formula; space group; method; result
monoclinic PdRuCl6; C2/m; r²SCAN+rVV10; largest spin moment within a sphere 1.20 μB
monoclinic CrP5O15; Pc; r²SCAN+U+rVV10; "largest spin moment within a sphere 2.41 μB; best other order less best altermagnet -2.4 meV per magnetic atom"
orthorhombic Sr5Sn2Bi2; Cmce; r²SCAN+rVV10; "largest spin moment within a sphere 0.15 μB; best other order less best altermagnet -8.0 meV per magnetic atom"
Yb2Cr2C3; C2/m; r2SCAN; largest spin moment within a sphere 0.70 μB
hexagonal MnRuIr6; P-6m2; r2SCAN; largest spin moment within a sphere 3.53 μB
monoclinic CsFe2Cl8; C2/m; r²SCAN+U+rVV10; largest spin moment within a sphere 3.81 μB